DFT results

Calculations on magnesium yttrium hafnium oxide (MgY2HfO6) in R3, No. 146 with SevenNet-0 (machine-learned potential) yield a conventional cell volume (hexagonal axes, 30 atoms) of 391.7 Å³.
With PBE+D3(BJ), we obtain for ordered Zn0.25Cd0.75Se in I-42m, No. 121 a conventional cell volume of 375.0 Å³ and a number of atoms in the cell of 16.